the gold(III) oxide (010)/titanium dioxide (101) [I41/amd] interface was studied in r²SCAN+rVV10, where its ideal work of separation (W_sep) equals 2.25 J/m2, its closest atomic contact across the interface equals 2.00 Å and its dipole potential step across the interface equals -0.172 eV.
Within PBEsol, InSe (space group R-3m) is found to have a theoretical energy band gap of 0.30 eV. When InSe (phase not stated) is measured, the band gap is 1.2 eV (approximate).
Within r2SCAN, Ag4Ga4Zn (space group I4/mmm) is found to have a ρλ along the worst axis of 14.6 ×10⁻¹⁶ Ω m².
AlBa2InSe5 (space group Cmc21) (T = 300 K) was studied in r²SCAN+rVV10, where its median MFP of heat-carrying phonons equals 8.9 nm, its median heat-carrier speed equals 1.6 km s⁻¹ and its median lifetime of heat-carrying phonons equals 5.3 ps.
Within r²SCAN+rVV10 shifted to the HSE06 gap, Cl8Cs2Sr3 (space group C2/m) is found to have an energy at which direct absorption first reaches 1 per micrometre of 6.68 eV, a theoretical absorption threshold measured from the band-gap energy of 0.15 eV, an energy at which direct absorption first reaches 10 per micrometre of 7.45 eV, an optical absorption coefficient for vertical transitions at a wavelength of 589 nm of 0.00 per μm and a limiting efficiency of a 0.5-micrometre-thick solar cell based on the direct absorption spectrum of 0.0 %.
O1-NiO2 (space group P-3m1) (uniaxial [0001] strain of -3%) was studied in rVV10 (remark: doubtful: it relaxed to a cell whose proportions differ from the given one's by over 8%), where its V/N equals 9.7 A^3/atom.
Within r²SCAN+rVV10, Br8Na2NpSr (space group P2/m) is found to have a Np-projected spin moment magnitude from a calculation with spin-orbit coupling of 2.83 μ_B and a total spin moment (SOC included) of 2.88 μB per formula unit.
PtSc2Si2 (space group P4/mbm) was studied in r2SCAN, where its CIELAB lightness equals 73, its CIELAB red-green coordinate a* equals 0.00, its b* coordinate in CIELAB colour space equals -2 and its chroma in the CIE L*a*b* colour space equals 2.